crystal & symmetry & method & remark & result \\
\hline
Pb$_{4}$Bi$_{2}$Te$_{7}$ & R$\bar{3}$m, No. 166 & DFT (r2SCAN) & - & unit cell volume (hexagonal axes, 39 atoms) 1386 Å³; volume per atom 35.55 Å³ \\
Pt$_{3}$Sb$_{2}$ & Ibam, No. 72 & DFT (PBEsol) & - & unit cell volume (20 atoms) 378.2 Å³ \\
VW & P4/nmm, No. 129 & DFT (PBE) & - & unit-cell volume 59.00 Å³; number of formula units Z 2; volume per atom 14.75 Å³ \\
potassium auride & Cmcm, No. 63 & DFT (PBEsol) & - & unit cell volume 249.0 Å³; number of formula units Z 4 \\
PtP$_{2}$H$_{2}$ & P2$_{1}$/c, No. 14 & r²SCAN+rVV10 & - & unit cell volume 135.6 Å³; number of atoms in the cell 10 \\
Cs$_{2}$NiF$_{5}$ & P4/mmm, No. 123 & hybrid DFT (HSE06) & - & unit cell volume 171.6 Å³; number of formula units Z 1 \\
Ga$_{4}$AlNAs$_{4}$ & R3m, No. 160 & DFT (PBEsol) & - & unit cell volume (hexagonal axes, Z = 3) 608.6 Å³ \\
CsRbTe & F$\bar{4}$3m, No. 216 & DFT (r2SCAN) & - & unit cell volume (12 atoms) 676.2 Å³ \\
Ti$_{3}$Co$_{2}$Si$_{3}$ & Cmcm, No. 63 & PET-OMat-S (machine-learned potential) & - & volume of the unit cell (32 atoms) 436.1 Å³; volume per atom 13.63 Å³ \\
HfV$_{3}$O$_{8}$ & P2/m, No. 10 & DFT (PBE) & - & volume of the unit cell 129.8 Å³; number of atoms in the cell 12; volume per atom 10.81 Å³ \\
InAlSb$_{2}$ & R3m, No. 160 & DFT (PBEsol) & - & conventional cell volume (hexagonal axes) 381.5 Å³; number of formula units Z 3 \\
Ag$_{2}$CdSnS$_{2}$Se$_{2}$ & Ama2, No. 40 & DFT (PBEsol) & - & unit cell volume (32 atoms) 822.1 Å³; volume per atom 25.69 Å³ \\
ZrSnTe$_{4}$ & P$\bar{4}$m2, No. 115 & PET-OMat-S (machine-learned potential) & - & cell volume (Z = 1) 194.7 Å³ \\
Ti2Cu3Ga & P2/m & DFT (PBEsol) & doubtful: it relaxed to a cell whose proportions differ from the given one's by over 8% & volume of the unit cell (6 atoms) 81.73 Å³ \\
CaRuPtGe$_{2}$ & I$\bar{4}$m2, No. 119 & DFT (r2SCAN) & - & volume of the conventional unit cell 181.5 Å³; number of formula units Z 2 \\
NaK$_{3}$ZrSe$_{4}$ & P$\bar{4}$3m, No. 215 & PET-OMat-S+D3(BJ) (machine-learned potential) & - & cell volume 463.0 Å³; number of formula units Z 1 \\